DFT results

Compound	Symmetry	System	Method	Result
ordered GaAs0.875P0.125	F-43m, cubic	As 3d core electrons, reference: arsenic, in space group 166	r2SCAN meta-GGA	binding energy relative to the valence band maximum 40.46 eV; core-level shift -1.24 eV; initial-state BE shift -1.55 eV; screening contribution to the core-level shift 0.31 eV
zinc cyanamide	I-42d, tetragonal	temperature: 600 K	r2SCAN meta-GGA	median phonon mean free path for heat conduction 17 nm; median speed of heat-carrying phonons 2.4 km/s; median lifetime of heat-carrying phonons 6.4 ps
ordered Ga0.2Al0.8N	R3m, rhombohedral	under 4 GPa	r2SCAN meta-GGA	(V − V0)/V0 -1.832 %
RbK2ZnH5	I4/mcm, tetragonal	-	HSE06 hybrid DFT	theoretical min. direct gap 4.55 eV; theoretical band gap including spin-orbit coupling 4.50 eV
HfTa3C4	Pm-3m, cubic	-	PBEsol + SOC	(1/ρ)(dρ/dT) at 300 K 0.41 % per K; specific electrical resistance at 77 K 2.3 μΩ·cm; lowest 8 nm nanowire resistivity among the three axes at 300 K 22 μΩ·cm; current-weighted average electron MFP ⟨ℓ⟩ at 300 K 5.5 nm; Drude momentum relaxation time at 300 K 5.9 fs; electronic thermal conductivity LσT at 300 K (Wiedemann–Franz) 45 W m⁻¹ K⁻¹
KScTeSe	R3m, rhombohedral	-	r2SCAN+rVV10	energy separation between the two highest valence bands 0.00 eV
Cr2O(PO4)	C2/c	-	r2SCAN+U shifted to the HSE06 gap	real part of the refractive index at 589 nm with the electric field 25° off the a axis 1.92; n(589 nm) at 55° from c 1.99; refractive index along the b axis at 589 nm 2.17
Li2CdGeO4	Pmn2_1, orthorhombic	-	r2SCAN meta-GGA	formation energy -1.93 eV per atom
AgInSe2	R-3m	+0.75% uniaxial strain along [1-100]	r2SCAN meta-GGA	lowest zone-center optical phonon frequency (negative if imaginary) 28.67 1/cm
Ba2FeN2	C2/m, monoclinic	-	r2SCAN meta-GGA	TN 67 K; mean-field ordering temperature 1290 K; Curie–Weiss temperature -1280 K; bandwidth of the spin-wave dispersion 76 meV; maximum magnon propagation speed 40 km/s; slowest magnon speed 17 km/s
ZnInVCl6	C2, monoclinic	-	r2SCAN+U+rVV10	magnetic moment at the V site 1.77 Bohr magnetons
Ba5In2Sn	I4/mcm, tetragonal	-	r2SCAN meta-GGA	5p orbital population per Ba atom (occupied states) 6.0; band center ε_5p − EF of occupied Ba states -14.32 eV; 5s orbital population per In atom (occupied states) 1.5; band center ε_5s − EF of occupied In states -5.01 eV; 5p orbital population per In atom (occupied states) 3.1; band center ε_5p − EF of occupied In states -0.97 eV